{"compound": "Co6Be5Ge", "space_group": "Cmmm", "method": "DFT (r2SCAN)", "E_above_hull [meV atom⁻¹]": 3, "cohesion energy [eV per atom]": 4.46, "D(EF) [per eV per atom]": 0.48, "γ_band [mJ/(mol K²)]": 13.7, "ρ [g/cm3]": 7.22}
{"compound": "Pd₂HfCa", "space_group": "No. 123", "method": "DFT (r2SCAN)", "E_above_hull [meV atom⁻¹]": 0.0, "cohesion energy [eV per atom]": 4.87, "D(EF) [per eV per atom]": 0.57, "γ_band [mJ/(mol K²)]": 5.32, "ρ [g/cm3]": 8.85, "formation energy per atom including spin-orbit coupling [eV per atom]": -0.706}
{"compound": "Cu₄LaP₃", "space_group": "No. 129", "method": "DFT (r2SCAN)", "E_above_hull [meV atom⁻¹]": 11, "cohesion energy [eV per atom]": 4.27, "D(EF) [per eV per atom]": 0.14, "γ_band [mJ/(mol K²)]": 2.72, "ρ [g/cm3]": 6.56}
{"compound": "ZnPt₃B", "space_group": "No. 166", "method": "DFT (r2SCAN)", "E_above_hull [meV atom⁻¹]": 0.0, "cohesion energy [eV per atom]": 5.37, "D(EF) [per eV per atom]": 0.17, "γ_band [mJ/(mol K²)]": 2.05, "ρ [g/cm3]": 15.42, "formation energy per atom including spin-orbit coupling [eV per atom]": -0.395}
{"compound": "Zn₄CuPt₅", "space_group": "No. 123", "method": "DFT (r2SCAN)", "E_above_hull [meV atom⁻¹]": 8, "cohesion energy [eV per atom]": 4.36, "D(EF) [per eV per atom]": 0.26, "γ_band [mJ/(mol K²)]": 6.0, "ρ [g/cm3]": 15.43, "formation energy per atom including spin-orbit coupling [eV per atom]": -0.513}
{"compound": "Mg6Cu2Ag", "space_group": "Immm", "method": "DFT (r2SCAN)", "E_above_hull [meV atom⁻¹]": 25, "cohesion energy [eV per atom]": 2.42, "D(EF) [per eV per atom]": 0.28, "γ_band [mJ/(mol K²)]": 5.94, "ρ [g/cm3]": 3.77}
{"compound": "Ir₃Rh", "space_group": "No. 65", "method": "DFT (r2SCAN)", "E_above_hull [meV atom⁻¹]": 5, "cohesion energy [eV per atom]": 6.72, "D(EF) [per eV per atom]": 0.96, "γ_band [mJ/(mol K²)]": 9.04, "ρ [g/cm3]": 20.04, "formation energy per atom including spin-orbit coupling [eV per atom]": -0.025}
{"compound": "Ga₂AgMg", "space_group": "No. 139", "method": "DFT (r2SCAN)", "E_above_hull [meV atom⁻¹]": 58, "cohesion energy [eV per atom]": 2.63, "D(EF) [per eV per atom]": 0.28, "γ_band [mJ/(mol K²)]": 2.68, "ρ [g/cm3]": 6.40}
{"compound": "Ni₃Co₃Cr₂", "space_group": "No. 47", "method": "DFT (r2SCAN)", "E_above_hull [meV atom⁻¹]": 114, "cohesion energy [eV per atom]": 4.29, "D(EF) [per eV per atom]": 0.80, "γ_band [mJ/(mol K²)]": 14.96, "ρ [g/cm3]": 8.57}
{"compound": "RuMn₂", "space_group": "No. 227", "method": "DFT (r2SCAN)", "E_above_hull [meV atom⁻¹]": 294, "cohesion energy [eV per atom]": 4.10, "D(EF) [per eV per atom]": 1.08, "γ_band [mJ/(mol K²)]": 7.62, "ρ [g/cm3]": 8.83}
{"compound": "WCo2Ru", "space_group": "P4/mmm", "method": "DFT (r2SCAN)", "E_above_hull [meV atom⁻¹]": 114, "cohesion energy [eV per atom]": 5.83, "D(EF) [per eV per atom]": 0.52, "γ_band [mJ/(mol K²)]": 4.92, "ρ [g/cm3]": 13.4, "formation energy per atom including spin-orbit coupling [eV per atom]": 0.103}
{"compound": "Co₄FeGe", "space_group": "No. 12", "method": "DFT (r2SCAN)", "E_above_hull [meV atom⁻¹]": 89, "cohesion energy [eV per atom]": 4.62, "D(EF) [per eV per atom]": 0.72, "γ_band [mJ/(mol K²)]": 10.26, "ρ [g/cm3]": 8.78}
{"compound": "IrRhO₄", "space_group": "No. 65", "method": "DFT (r2SCAN)", "E_above_hull [meV atom⁻¹]": 0.0, "cohesion energy [eV per atom]": 4.97, "D(EF) [per eV per atom]": 0.40, "γ_band [mJ/(mol K²)]": 5.58, "ρ [g/cm3]": 9.46, "formation energy per atom including spin-orbit coupling [eV per atom]": -1.001}
{"compound": "Al₂GaIr₂NiZr₃", "space_group": "No. 38", "method": "DFT (r2SCAN)", "E_above_hull [meV atom⁻¹]": 19, "cohesion energy [eV per atom]": 6.00, "D(EF) [per eV per atom]": 0.41, "γ_band [mJ/(mol K²)]": 8.64, "ρ [g/cm3]": 9.25, "formation energy per atom including spin-orbit coupling [eV per atom]": -0.893}
{"compound": "Li₄FeO₉P₂", "space_group": "No. 12", "method": "r2SCAN+U", "E_above_hull [meV atom⁻¹]": 69, "D(EF) [per eV per atom]": 0.11, "γ_band [mJ/(mol K²)]": 4.3, "ρ [g/cm3]": 2.92}
{"compound": "SrPdAl3", "space_group": "I4mm", "method": "DFT (r2SCAN)", "E_above_hull [meV atom⁻¹]": 27, "cohesion energy [eV per atom]": 3.89, "D(EF) [per eV per atom]": 0.40, "γ_band [mJ/(mol K²)]": 4.75, "ρ [g/cm3]": 4.37}
{"compound": "Pd₈BaAs₄", "space_group": "No. 87", "method": "DFT (r2SCAN)", "E_above_hull [meV atom⁻¹]": 14, "cohesion energy [eV per atom]": 4.13, "D(EF) [per eV per atom]": 0.41, "γ_band [mJ/(mol K²)]": 12.6, "ρ [g/cm3]": 8.80}
{"compound": "Ga₂Cu", "space_group": "No. 225", "method": "DFT (r2SCAN)", "E_above_hull [meV atom⁻¹]": 0.0, "cohesion energy [eV per atom]": 3.29, "D(EF) [per eV per atom]": 0.29, "γ_band [mJ/(mol K²)]": 2.04, "ρ [g/cm3]": 7.09}
{"compound": "Al₅Sr₃Ba₂Ge", "space_group": "No. 187", "method": "DFT (r2SCAN)", "E_above_hull [meV atom⁻¹]": 18, "cohesion energy [eV per atom]": 3.23, "D(EF) [per eV per atom]": 0.26, "γ_band [mJ/(mol K²)]": 6.6, "ρ [g/cm3]": 3.84}
{"compound": "Ir₄TaSc₃", "space_group": "No. 139", "method": "DFT (r2SCAN)", "E_above_hull [meV atom⁻¹]": 73, "cohesion energy [eV per atom]": 7.00, "D(EF) [per eV per atom]": 0.59, "γ_band [mJ/(mol K²)]": 11.12, "ρ [g/cm3]": 13.6, "formation energy per atom including spin-orbit coupling [eV per atom]": -0.919}
{"compound": "La2MgPd3As4", "space_group": "P-4m2", "method": "DFT (r2SCAN)", "E_above_hull [meV atom⁻¹]": 61, "cohesion energy [eV per atom]": 4.34, "D(EF) [per eV per atom]": 0.38, "γ_band [mJ/(mol K²)]": 8.9, "ρ [g/cm3]": 7.52}
{"compound": "Ga₆AuLa", "space_group": "No. 123", "method": "DFT (r2SCAN)", "E_above_hull [meV atom⁻¹]": 0.0, "cohesion energy [eV per atom]": 3.52, "D(EF) [per eV per atom]": 0.22, "γ_band [mJ/(mol K²)]": 4.08, "ρ [g/cm3]": 7.95, "formation energy per atom including spin-orbit coupling [eV per atom]": -0.484}
{"compound": "CuPt", "space_group": "No. 123", "experimental value": "CuPt (Fm-3m): Sommerfeld coefficient = 1.65 mJ/(mol K²) (disordered); CuPt (rhombohedral mineral, R-3m): density = 15.63 g/cm³ (calculated from X-ray cell)", "method": "DFT (r2SCAN)", "E_above_hull [meV atom⁻¹]": 31, "cohesion energy [eV per atom]": 4.94, "D(EF) [per eV per atom]": 0.79, "γ_band [mJ/(mol K²)]": 3.74, "ρ [g/cm3]": 15.93, "formation energy per atom including spin-orbit coupling [eV per atom]": -0.140}
{"compound": "VRh₂Ge", "space_group": "No. 139", "method": "DFT (r2SCAN)", "E_above_hull [meV atom⁻¹]": 0.0, "cohesion energy [eV per atom]": 5.40, "D(EF) [per eV per atom]": 0.39, "γ_band [mJ/(mol K²)]": 3.72, "ρ [g/cm3]": 10.01}